First-principles data

Calculations on CaUSi4 in I-4m2 with SevenNet-0 (machine-learned potential) yield a ΔE vs. Pmma order of -1.879 meV atom⁻¹.